Calculated properties

| formula | symmetry | method | result | measured |
|---|---|---|---|---|
| chalcopyrite cadmium tin arsenide (CdSnAs2) | - | r2SCAN | molar heat capacity at constant pressure and 300 K 95.48 J/(mol K); entropy at 298.15 K 158.36 J/(mol K) | heat capacity 97.6 J/(mol K), standard entropy 173.3 J/(mol K) |
| Ge4TeSe3 | R3m | PBEsol | molar heat capacity at constant pressure and 300 K 196.56 J/(mol K); entropy at 298.15 K 338.24 J/(mol K) | - |
| LiSrP | Cmcm | PBEsol | molar heat capacity at constant pressure and 300 K 67.74 J/(mol K); entropy at 298.15 K 87.63 J/(mol K) | - |
| half-Heusler magnesium silver antimonide (MgAgSb) | - | PBEsol | molar heat capacity at constant pressure and 300 K 74.31 J/(mol K); entropy at 298.15 K 118.11 J/(mol K) | - |
| BaSr2O3 | P-3m1 | PBEsol | molar heat capacity at constant pressure and 300 K 140.04 J/(mol K); entropy at 298.15 K 183.30 J/(mol K); n_avg (long-wavelength limit, mean over directions) 2.015; birefringence (n_e − n_o) -0.002 | - |
| AgBiF4 | P4/mmm | PBEsol | molar heat capacity at constant pressure and 300 K 145.02 J/(mol K); entropy at 298.15 K 200.22 J/(mol K); n_avg (long-wavelength limit, mean over directions) 1.856 | - |
| strontium thioaluminate (SrAl2S4) | I422 | PBEsol | molar heat capacity at constant pressure and 300 K 154.00 J/(mol K); entropy at 298.15 K 193.06 J/(mol K); n_avg (long-wavelength limit, mean over directions) 2.202; birefringence (n_e − n_o) 0.122 | - |